Computed values

tetragonal SrSnO3
functional: r²SCAN
net spin moment: 0.00 Bohr magnetons per atom